crystal & space group & functional & result \\
\hline
As2 Ge1 Mg1 & I-42d & r²SCAN & volume of the conventional unit cell 394.6 Å³; number of atoms in the cell 16 \\
KAgSnF6 & P312 & SevenNet-0+D3(BJ) (machine-learned potential) & conventional cell volume (9 atoms) 163.8 Å³ \\
rock-salt CaTe & Fm-3m & r2SCAN+rVV10 & unit-cell volume 255.8 Å³; number of formula units Z 4 \\
As1 B1 In1 N1 & P3m1 & PET-OMat-S (machine-learned potential) & conventional cell volume 61.12 Å³; number of atoms in the cell 4 \\
C6 Cl8 N2 S2 & P-1 & PBE+D3 & unit-cell volume (Z = 1) 389.0 Å³; volume per atom 21.61 Å³ \\
rhenium manganese oxide Re$_{2}$Mn$_{4}$O$_{9}$ & P-3c1 & PBE+U & cell volume (30 atoms) 351.9 Å³ \\
intermetallic NbMo$_{4}$Pt$_{2}$Cu & P-4m2 & r2SCAN+SOC & unit cell volume 122.8 Å³; number of formula units Z 1 \\
SrBi2TiO6 & P4/mmm & r²SCAN & cell volume (Z = 1) 158.0 Å³; volume per atom 15.80 Å³ \\
Ba3 O9 Sb2 Sr1 & P-3m1 & r²SCAN & cell volume V (Z = 1) 229.8 Å³ \\
orthorhombic MgGeN$_{2}$ & Pna2$_{1}$ & GGA-PBEsol & unit-cell volume (16 atoms) 188.3 Å³ \\
InGa5NP4As & R3 & MACE-MPA-0+D3(BJ) (machine-learned potential) & unit cell volume (hexagonal axes) 709.2 Å³; number of atoms in the cell 36 \\
hafnium zirconium platinum antimonide HfZr$_{2}$Pt$_{4}$Sb$_{4}$ & I-42m & GGA-PBEsol & cell volume (22 atoms) 498.6 Å³ \\